Within Boltzmann equation in PET-MAD, on a structure that the potential relaxed and DFT didn't, TlCu3Sc2Te5 in Cmcm (temperature: 300) is found to have a share of the lattice thermal conductivity that is tunnelling between modes at 300 K by the Boltzmann equation in a learned potential of 30.32 %, a share of the heat-carrying phonons' scattering that is by four-phonon collisions at 300 K by the Boltzmann equation in a learned potential of 13.4 %, a free path beyond which half of the heat is carried at 300 K by the Boltzmann equation in a learned potential of 9.8 nm, a lattice thermal conductivity along a at 300 K by the Boltzmann equation in a learned potential of 0.86 W/(m K), a lattice thermal conductivity along b at 300 K by the Boltzmann equation in a learned potential of 0.45 W/(m K) and a lattice thermal conductivity along c at 300 K by the Boltzmann equation in a learned potential of 0.53 W/(m K).